At the r2SCAN meta-GGA level, TiTaCrRu in P4mm shows a mean Bader effective charge Q_B of Ti of 1.24 e, a mean Bader effective charge Q_B of Ta of 0.68 e, a mean Bader effective charge Q_B of Cr of -0.49 e and a mean Bader effective charge Q_B of Ru of -1.44 e.
According to DFT (PBEsol), VO2 in Fm-3m has a magnetic moment of 0.33 μB per atom.
At the r2SCAN+SOC level, V3S2Te4 in P3m1, No. 156 shows a density of electronic states g(E) within roughly 0.2 eV on either side of the Fermi level of 0.329 states/eV per atom, a maximum atom-resolved spin moment of 1.310 μ_B and a maximum absolute site-resolved orbital moment m_orb of 0.015 μ_B.
At the r2SCAN meta-GGA level, HfZrFe2 in P4/mmm, No. 123 shows an average volume per atom of 15.8 A^3/atom.
At the HSE06 hybrid DFT level, CaAuLi in Imm2, No. 44 (at 4.5 GPa) shows a lowest ω_opt(Γ) (< 0 if imaginary) of 58.59 cm⁻¹.
According to r2SCAN meta-GGA, CaPd2Zn9 in I41/amd, No. 141 has a first-neighbor distance r(Zn–Zn) of 2.55 Å, a d_NN(Pd–Zn) of 2.59 Å and a d_NN(Ca–Zn) of 3.29 Å.
According to r2SCAN with HSE06 band edges, nitrogen replacing sulfur in CuAlGeS4 in I-4, No. 82 (in the growth that favours it most) has a formation energy at the VBM for charge state +1 of 3.37 eV, a formation energy at the VBM for charge state 0 of 2.37 eV and a formation energy at the VBM for charge state -1 of 3.54 eV.
According to r2SCAN+rVV10, CdInPS in R3m has a one-dimensional r.m.s. amplitude of vibration of cadmium atoms at 298 K of 0.128 Å, a one-dimensional r.m.s. amplitude of vibration of indium atoms at 298 K of 0.109 Å, a one-dimensional r.m.s. amplitude of vibration of phosphorus atoms at 298 K of 0.104 Å and a one-dimensional r.m.s. amplitude of vibration of sulfur atoms at 298 K of 0.112 Å.
According to r2SCAN meta-GGA, Pt3Te2 in R32, No. 155 has a DOS at the Fermi level (SOC included) of 0.31 per eV per atom.
At the r2SCAN+U level, AgFe(SO4)2 in C2/m, No. 12 shows a formation energy relative to the convex hull of 1 meV atom⁻¹ and a ρ_calc of 3.86 g/cm^3.
According to r2SCAN meta-GGA, Ca2PtAlO6 in P21/c, No. 14 has an electron occupation of the 5d subshell per platinum atom of 7.4, an occupied Pt 5d band center relative to the Fermi level of -4.49 eV, an electron occupation of the 3p subshell per aluminum atom of 0.6, an occupied Al 3p band center relative to the Fermi level of -4.78 eV, an electron occupation of the 2p subshell per oxygen atom of 5.1 and an occupied O 2p band center relative to the Fermi level of -2.92 eV.
According to HSE06 hybrid DFT, interstitial Ga in Ga4SnO7 in Pmn21 (remark: further charges may be stable) has a (3+/2+) thermodynamic transition level above the valence band edge of 1.42 eV, a (3+/2+) thermodynamic transition level below the conduction band edge of 2.48 eV, a (2+/1+) thermodynamic transition level above the valence band edge of 2.57 eV and a (2+/1+) thermodynamic transition level below the conduction band edge of 1.33 eV.
At the r2SCAN meta-GGA level, HfNbB2 in Amm2, No. 38 shows an Im ε_inter at ħω = 0.5 eV of 11, an Im ε_inter at ħω = 0.75 eV of 13, an Im ε_inter at ħω = 1 eV of 13, an Im ε_inter at ħω = 1.25 eV of 15, an Im ε_inter at ħω = 1.5 eV of 19 and an Im ε_inter at ħω = 2 eV of 18.
According to r2SCAN meta-GGA, Ca2Pt4Ga3Sb in P-4m2, No. 115 has a computed E_g (with SOC) of 0.00 eV.
According to r2SCAN+rVV10 shifted to the HSE06 gap, C13H19AlCl2N2 in C2/c, No. 15 has a refractive index at 589 nm nearly normal to the bc plane of 1.60, a RI at 589 nm (4° from the c axis) of 1.69 and a n (E ∥ b, λ = 589 nm) of 1.72.
According to r2SCAN meta-GGA, V3Co5 in Cmmm, No. 65 has a reflectivity at 450 nm of 56 %, a reflectivity at 550 nm of 55 %, a reflectivity at 633 nm of 56 % and a reflectivity at 650 nm of 56 %.
At the r2SCAN+rVV10 with HSE06 band edges level, the cubic Mo (111)/hexagonal MoSe2 (0001) contact (remark: this method failed a lab check: a barrier's change between two metals on one substrate) shows an n-SBH of 0.562 eV and a p-SBH of 0.839 eV.
According to r2SCAN meta-GGA, EuGaGe in P63/mmc, No. 194 has a Eu 5d PDOS at E_F (states/eV/Eu atom) of 0.53, a Eu 4f PDOS at E_F (states/eV/Eu atom) of 0.62, a Ga 4s PDOS at E_F (states/eV/Ga atom) of 0.027, a Ga 4p PDOS at E_F (states/eV/Ga atom) of 0.22, a Ge 4s PDOS at E_F (states/eV/Ge atom) of 0.010 and a Ge 4p PDOS at E_F (states/eV/Ge atom) of 0.15.
At the HSE06 with spin–orbit coupling level, CB electrons in CsCl-type rubidium bromide shows a max. power factor/τ (T = 300 K) of 2.3 ×10¹⁰ W/(m K² s), a max. power factor/τ (T = 600 K) of 6.5 ×10¹⁰ W/(m K² s) and a max. power factor/τ (T = 900 K) of 12 ×10¹⁰ W/(m K² s).
According to r2SCAN meta-GGA, LaScSi in I4/mmm, No. 139 has a mean La Bader volume of 26.7 Å3, a mean Sc Bader volume of 16.1 Å3 and a mean Si Bader volume of 34.3 Å3.
At the r2SCAN+U level, K3NaFe2O8 in P-3m1 (remark: has imaginary modes) shows a lowest phonon frequency ω_min (imaginary shown as negative) of -35 cm⁻¹, a maximum phonon frequency of 964 cm⁻¹ and a highest zone-centre LO frequency of 961 cm⁻¹.
According to r2SCAN+U, SrMgVF6 in P-31c, No. 163 (at 600 K) has a 100 × F_cubic/F_harmonic at classical thermal displacements of 30, a percentage contribution of four-phonon processes to the scattering of heat-carrying phonons of 17 and a percentage of κ_lat carried by phonon coherences of 25.
At the r2SCAN meta-GGA level, BaSrLa4O8 in Pmc21 shows a modulus of rigidity of 41.8 GPa, an elastic modulus (E) of 106 GPa, a transverse contraction ratio of 0.27, a ρ_calc of 6.22 g/cm^3, a B of 69.1 GPa and an elastic anisotropy index Aᵁ of 0.58.
At the r2SCAN meta-GGA level, Ag4Au in C2/m, No. 12 shows a bulk elastic modulus of 112 GPa.
According to r2SCAN with spin–orbit coupling, SrIn2P2 in P63/mmc (remark: The undoped crystal's own electrons and holes change the coefficient by 10 μV/K or more up to 10¹⁸ per cm³ at 900 K, and the second set's often at heavier doping and lower temperature too. Those values hang on the gap, and on giving electrons and holes the same relaxation time. r2SCAN usually makes a gap too narrow. HSE06 gives these bands a gap of 1.03 eV) has an intrinsic Seebeck coefficient along the a axis at 600 K of -498 uV/K, an intrinsic Seebeck coefficient along the a axis at 900 K of -370 uV/K, an intrinsic c-axis thermopower at 600 K of 353 uV/K and an intrinsic c-axis thermopower at 900 K of 372 uV/K.
According to r2SCAN meta-GGA, Ca2Rh5SiB2 in P4/mbm has a Ca 3d PDOS at E_F (states/eV/Ca atom) of 0.088, a Rh 4d PDOS at E_F (states/eV/Rh atom) of 0.29, a Si 3p PDOS at E_F (states/eV/Si atom) of 0.15 and a B 2p PDOS at E_F (states/eV/B atom) of 0.10.
According to r2SCAN meta-GGA, MgZrPd2Sb2 in I-42d, No. 122 (at 300 K) has an a-axis lattice thermal conductivity of 8.1 W/m-K, a b-axis lattice thermal conductivity of 8.1 W/m-K and a lattice thermal conductivity along [001] of 8.0 W/m-K.
According to DFT-LDA, MgTl2HfTe4 in P4/nbm, No. 125 has an average electron effective mass of 0.39 m₀.
According to r2SCAN meta-GGA, ScRhGe in P4/nmm has an Im ε_inter at ħω = 0.5 eV of 45, an Im ε_inter at ħω = 0.75 eV of 33, an Im ε_inter at ħω = 1 eV of 25, an Im ε_inter at ħω = 1.25 eV of 25, an Im ε_inter at ħω = 1.5 eV of 17 and an Im ε_inter at ħω = 2 eV of 18.
At the HSE06 hybrid DFT level, a pair made of chlorine replacing sulfur and chlorine replacing sulfur in zincblende zinc sulfide in F-43m, No. 216 (remark: the host may rearrange around Cl_S–Cl_S(0)) shows a (2+/0) thermodynamic transition level above the valence band edge of 2.68 eV and a (2+/0) thermodynamic transition level below the conduction band edge of 0.70 eV.
At the r2SCAN+rVV10 with HSE06 band edges level, the hexagonal Ti3Al (0001)/rhombohedral Ga2O3 (0001) contact (remark: this method failed a lab check: a barrier's change between two metals on one substrate) shows an n-SBH of 0.27 eV and a p-SBH of 4.36 eV.
At the SCAN level, Ni2Cu4Al9 in P-3m1, No. 164 shows a density of electronic states g(E) within roughly 0.4 eV on either side of the Fermi level of 0.226 states/eV per atom.